compound & space group & system & method & remark & result \\
\hline
FeCo4Ni7(001) & P-1 & film thickness 18.0 Å & r2SCAN & - & mean distance to the nearest neighbour 2.425 Å; distance between the film's outermost nuclei 16.09 Å; shortest distance between two atoms 2.384 Å \\
PbBi2O4 & R-3m & - & LDA & - & hole mass (harmonic mean over directions) 1.857 m_e \\
trigonal SrGe2 & - & - & r2SCAN & - & electrons per atom (filled shells, Ge 4s) 1.5; band centre from the Fermi level (filled shells, Ge 4s) -9.11 eV; electrons per atom (filled shells, Ge 4p) 3.1; band centre from the Fermi level (filled shells, Ge 4p) -3.45 eV \\
C17H18N2OS & P-1 & - & r2SCAN+rVV10 & - & field gradient Vzz (O) -15.1 ×10²¹ V/m²; field gradient's asymmetry (O) 0.13; quadrupole coupling size (O) 9.34 MHz; highest NQR line (O) 2.79 MHz; field gradient Vzz (S) 20.1 ×10²¹ V/m²; field gradient's asymmetry (S) 0.84 \\
Y6AgGe2S14 & P1 & - & r2SCAN & - & electrons per atom (filled shells, S 3p) 4.7; band centre from the valence band top (filled shells, S 3p) -2.59 eV \\
TlBi3O4I2 & Amm2 & - & r2SCAN + spin-orbit coupling & - & valence spin splitting 14 meV; valence spin splitting coefficient α 0.34 eV Å; conduction spin splitting 120 meV; conduction spin splitting coefficient α 1.3 eV Å \\
ReMo3SSe7 & P3m1 & - & rVV10 & - & magnetic moment 0.04 μB per atom \\
C7H8O3S & P212121 & - & r2SCAN+rVV10 & - & mean Bader basin volume (C) 8.7 Å³; mean Bader basin volume (H) 5.6 Å³; mean Bader basin volume (O) 14.5 Å³; mean Bader basin volume (S) 25.1 Å³ \\
Pb4S2SeTe & P4mm & - & AM05 & - & computed smallest direct gap 0.490 eV \\
a-Si–Y–B–O–N (21.5 at.% Si, 16 at.% Y, 2.4 at.% B, 39.1 at.% O and 21 at.% N) & - & - & r2SCAN+rVV10 & a learned potential made the glass & harmonic heat capacity (500 K) 0.691 J/(g K); harmonic heat capacity (600 K) 0.729 J/(g K) \\
PaBr4F & I4/m & - & r2SCAN + spin-orbit coupling & - & valence spin splitting 0.00 meV; valence spin splitting coefficient α 0.00 eV Å; conduction spin splitting 0.00 meV; conduction spin splitting coefficient α 0.00 eV Å \\
MgLaNi2Ga2 & P-3m1 & - & PBEsol & - & elastic constant C33 139.3 GPa; elastic constant C44 35.61 GPa; Drude plasma energy (mean over directions) 4.158 eV; Drude plasma energy (in the basal plane) 4.673 eV; Drude plasma energy (along c) 2.864 eV; resistivity times mean free path, ρλ (mean over directions) 14.27 10⁻¹⁶ Ω m² \\
NdFe2Si2 & I4/mmm & - & PBEsol & - & volume 14.8 Å³ per atom \\
Zr(AsO4)F & C2/m & - & r2SCAN & - & static dielectric constant 12.5 \\
Sc6RuAl3 & P21/m & - & r2SCAN & - & formation energy -0.44 eV per atom \\
Ba7SrPt3 & Cm & - & r2SCAN+rVV10 & - & states at the Fermi level per eV per atom of its element (Ba 5d) 0.56; states at the Fermi level per eV per atom of its element (Sr 4d) 0.35; states at the Fermi level per eV per atom of its element (Pt 5d) 0.041 \\
ScPtAs & F-43m & - & r2SCAN & - & formation energy -1.25 eV per atom \\
Y6C2OS3 & C2/m & - & r2SCAN & - & states at the Fermi level 0.26 per eV per atom \\
4H-SiC & P63mc & O_i–B_Si complex & HSE06 & B_Si–O_i(+1) can rearrange into a lower defect; B_Si–O_i can rearrange into a lower defect; shallow levels aren't counted & highest stable charge 1 e \\
AmP & Fm-3m & - & SCAN+rVV10 & - & computed band gap 0.00 eV \\
K3BSb2 & C2/c & - & HSE06 & - & volume 37.5 Å³ per atom \\
Ti8CoCu3 & P4/mmm & - & r2SCAN & - & resistivity times mean free path along worst axis 62.1 ×10⁻¹⁶ Ω m² \\
CaAu2Si2 & P4/nmm & - & r2SCAN & - & mean Bader charge (Ca) 1.45 e; mean Bader charge (Au) -1.17 e; mean Bader charge (Si) 0.44 e \\
CaAu2InAl & P4/nmm & - & r2SCAN & - & quadrupole coupling size (In) 76.6 MHz; highest NQR line (In) 12.8 MHz; field gradient Vzz (Al) -0.88 ×10²¹ V/m²; field gradient's asymmetry (Al) 0.00; quadrupole coupling size (Al) 3.11 MHz; highest NQR line (Al) 0.933 MHz \\